First-principles data

According to DFT-PBEsol, Nb (niobium metal) (Fm-3m) has a volume of the conventional unit cell of 72.33 Å³ and a number of atoms in the cell of 4.

At the DFT-r2SCAN level, La2Pt3Cd3 (Amm2) shows a volume of the unit cell of 367.0 Å³, a number of formula units Z of 2 and a volume per atom of 22.94 Å³.